Task: estimate the r2SCAN result for platinum on the palladium site (Pt_{Pd}) (site 1 of 2) in TiAl3-type InPd₃ in I4/mmm, tetragonal (1 of 24 replaced).
Answer: DOS near EF (about ±0.4 eV) 0.493 states/eV per atom

Q: What does PBEsol give for Pb₃S₄ (lead sulfide) in Pbam, orthorhombic?
A: The lowest zone-center optical phonon frequency (negative if imaginary) is 27.99 cm-1.

Q: What does HSE06 give for antimony on the tellurium site (Sb_{Te}) in chalcopyrite silver aluminum ditelluride?
A: The acceptor ionization energy (−/0) is 0.65 eV and the Ec − ε(−/0) is 1.46 eV.

Q: What does r²SCAN+rVV10 give for TlBiCu₂Cl₆ (thallium bismuth copper chloride) in R-3, rhombohedral?
A: The hull distance is 68 meV atom⁻¹, the cohesive energy is 3.05 eV atom⁻¹, the density is 4.47 g/cm3 and the formation energy E_f calculated with spin–orbit coupling (SOC) is -0.886 eV atom⁻¹.